Calculated properties

Compound, Symmetry, System, Functional, Net moment [μB/atom]
C12H10CuN12, P-1, biaxially strained by +0.75% in the (001) plane, rVV10, 0.03